DFT results

tetragonal TlInCl$_{2}$ in P4/mmm; r2SCAN+rVV10; formation energy -1.08 eV/atom
rhombohedral RbYIn$_{2}$Br$_{6}$ in R3; HSE06; formation energy -1.58 eV/atom
triclinic Ga$_{2}$TaO$_{5}$ in P-1; r²SCAN; formation energy -2.42 eV/atom
Cu$_{2}$HgGe$_{0.4}$Sn$_{0.6}$S$_{4}$ in I-42m, random solid solution; r²SCAN; formation energy -0.38 eV/atom
YAgSeS in Cm; PBEsol; formation energy -1.29 eV/atom
Cd4MnSe2Te3 in Imm2; BEEF-vdW (remark: not the ground state); formation energy -0.46 eV/atom
Y2O2Se in P-3m1; r2SCAN+rVV10; formation energy -3.48 eV/atom
Sr3U2PuN6 in C2/m; r²SCAN; formation energy -1.42 eV/atom